Computed values

r²SCAN+rVV10 gives Ba$_2$MgCl$_6$ (space group P2$_1$/c) an energy separation between the two highest valence bands of 0.00 eV.
r²SCAN+rVV10 predicts that Tl$_2$BiScTe$_4$ (space group P2/m) has an energy separation between the two highest valence bands of 1.09 eV.
r²SCAN+rVV10 predicts that TaAsPCl$_{13}$ (space group Cmc2$_1$) has an energy separation between the two highest valence bands of 0.00 eV.
r2SCAN meta-GGA predicts that Sr2AcPaO6 (space group P21/c) has an energy separation between the two highest valence bands of 0.00 eV.
r²SCAN+rVV10 predicts that C$_{11}$H$_{12}$O$_5$ (space group P1) has an energy separation between the two highest valence bands of 0.97 eV.
r²SCAN+rVV10 predicts that germanium diiodide (space group P6$_3$mc) has an energy separation between the two highest valence bands of 0.00 eV.
r2SCAN meta-GGA predicts that SrPb2CdF8 (space group Pmmm) has an energy separation between the two highest valence bands of 0.03 eV.
r²SCAN+rVV10 gives Sr$_2$CdBr$_6$ (space group P$\bar{3}$) an energy separation between the two highest valence bands of 0.00 eV.
r2SCAN meta-GGA predicts that m-silver dimolybdate has an energy separation between the two highest valence bands of 0.00 eV.
r²SCAN+rVV10 gives Na$_2$CeBr$_6$ (space group R$\bar{3}$) an energy separation between the two highest valence bands of 0.03 eV.
r²SCAN+rVV10 predicts that Na$_2$LaYTe$_4$ (space group P2/m) has an energy separation between the two highest valence bands of 0.00 eV.
r²SCAN+rVV10 gives Na4LiAt5 (space group R-3m) an energy separation between the two highest valence bands of 0.00 eV.